| crystal | space group | system | method | remark | result |
|---|---|---|---|---|---|
| monoclinic Tl3PuSb2Se6 | C2/m | - | HSE06 | - | calculated direct band gap 1.30 eV |
| ScZrNi4Al2 | P-6m2 | - | PET-OMat-S (machine-learned potential) | - | cell volume per atom 14.6 Å^3/atom |
| hexagonal TlNiF3 | P63/mmc | - | r2SCAN+U | - | m_e* 1.60 m0 |
| UNi2In | Fm-3m | - | r2SCAN | - | crystallographic density D_x 11.4 g/cc |
| orthorhombic CsBaHgF6 | Imma | - | r2SCAN shifted to the HSE06 gap | - | calculated absorption onset relative to the band gap 0.02 eV; direct absorption onset at α = 10 μm⁻¹ 2.29 eV; α_dir(589 nm) 0.00 per μm; limiting efficiency of a 0.5-micrometre-thick solar cell based on the direct absorption spectrum 11.5 % |
| YZr2Te3 | I4/mmm | - | r2SCAN+rVV10 | - | magnetic moment per atom 0.00 Bohr magnetons per atom |
| tetragonal BeCN2 | I-4m2 | Be-site Li (LiBe) | r2SCAN with HSE06 band edges | further charges may be stable | unpaired electron count at charge 0 1; unpaired electron count at charge -1 0.00 |
| orthorhombic BaTi2O5 | Pnma | H interstitial (H(i)) | DD-RSH-CAM | - | E(+/0) - E_VBM 4.11 eV |
| tetragonal Nb2Tc | I4/mmm | - | r2SCAN | - | crystallographic density D_x 9.41 g/cc; formation energy ΔE_cp relative to the most competing phases -11 meV/atom; cohesive energy E_c 6.69 eV per atom; total density of states (TDOS) at E_F 0.41 per eV per atom |
| cubic GaN(100) on a tetragonal GeO2(100) substrate | - | - | r2SCAN+rVV10 | - | ideal work of separation (W_sep) 3.12 J/m²; minimum atom–atom distance between film and substrate 1.81 angstrom; interface dipole (ID) 0.86 eV |
| trigonal InGa3P2As2 | P3m1 | under 4 GPa | GFN1-xTB (tight binding) | without LO-TO splitting | highest optical phonon frequency at Γ 384 cm^-1 |
| orthorhombic Y2Ru3Ge5 | Ibam | - | r2SCAN + SOC | The undoped crystal's own electrons and holes change the coefficient by 10 μV/K or more up to 10²⁰ per cm³ at 300 K, up to 10²¹ at 600 K and up to 10²¹ at 900 K, and the second set's often at heavier doping and lower temperature too. Those values hang on the overlap, and on giving electrons and holes the same relaxation time. HSE06 gives these bands no gap | S_a (undoped, 300 K) 4 μV/K; S_a (undoped, 600 K) 10 μV/K; S_a (undoped, 900 K) 15 μV/K; thermoelectric power of the undoped crystal parallel to the b axis at 300 K -10 μV/K; thermoelectric power of the undoped crystal parallel to the b axis at 600 K 3 μV/K; thermoelectric power of the undoped crystal parallel to the b axis at 900 K 5 μV/K |
| hexagonal LaIr3AuB | P6/mmm | - | r2SCAN | - | 5d orbital population per La atom (occupied states) 2.1; lanthanum 5d band centre (filled states only, Fermi level at zero) -3.11 eV; 4f orbital population per La atom (occupied states) 0.2; lanthanum 4f band centre (filled states only, Fermi level at zero) -1.99 eV; 5d orbital population per Ir atom (occupied states) 7.9; iridium 5d band centre (filled states only, Fermi level at zero) -2.75 eV |
| CsPdTc2O8 | C2/m | - | r2SCAN shifted to the HSE06 gap | - | static refractive index n(0) 2.42; high-frequency dielectric constant ε_∞ 5.86; refractive index at 589 nm 2.98; double refraction at long wavelengths 0.441; birefringence value (Δn) at λ = 589 nm 1.227; direct absorption onset at α = 1 μm⁻¹ 1.26 eV |
| monoclinic Hf4ZrS4Se6 | Cm | sheet, number of layers: 1 | r2SCAN+rVV10+SOC | doubtful: it includes the strain energy of another functional's geometry | formation energy per atom -1.60 eV per atom |
| K2CeCdS4 | P2/m | - | r2SCAN+rVV10 | - | E_hull 26 meV/atom; cohesive energy E_c 4.03 eV per atom; crystallographic density D_x 3.75 g/cc |
| monoclinic Pb2Ti3O8 | C2/m | Pb-site Tl (TlPb), growth conditions most conducive to defect formation | r2SCAN+rVV10 with HSE06 band edges | - | defect formation energy at mid-gap -0.08 eV |
| monoclinic HfNb4C3NH | Cm | - | PBEsol | - | K_0 273 GPa |
| amorphous Fe68B16Ni14Si2 | - | - | r2SCAN | a learned potential made the glass | mass density ρ_m 7.50 g/cc |
| CaAu2Ge | Pnma | - | r2SCAN | - | EFG tensor eigenvalue V_zz for Ca 1.16 ×10²¹ V/m²; (V_xx − V_yy)/V_zz at the Ca site 0.26; Ca quadrupolar coupling constant C_Q (absolute value) 1.14 MHz; highest zero-field quadrupole resonance frequency of the Ca nuclei 0.243 MHz; EFG tensor eigenvalue V_zz for Ge 5.60 ×10²¹ V/m²; (V_xx − V_yy)/V_zz at the Ge site 0.72 |
| monoclinic Li2Mn2Br7 | C2/m | - | r2SCAN+U+rVV10 shifted to the HSE06 gap | - | calculated absorption onset relative to the band gap 0.03 eV; direct absorption onset at α = 10 μm⁻¹ 1.01 eV; limiting efficiency of a 0.5-micrometre-thick solar cell based on the direct absorption spectrum 29.0 % |
| tetragonal CrFe2Co | P4/mmm | - | r2SCAN | - | real relative permittivity (n² − k²) at 633 nm 4.5; imaginary part of the dielectric constant at a wavelength of 633 nm 41 |
| tetragonal La2Ir3GaSi4 | P-4m2 | under 6 GPa | SCAN | - | density of states within about 0.2 eV of the Fermi energy 0.592 states/eV per atom |
| tetragonal MgZn4S3Se2 | I-4m2 | at the lattice parameters of CdZn4S3Se2 | DD-r2SCANH | - | calculated direct band gap 3.575 eV |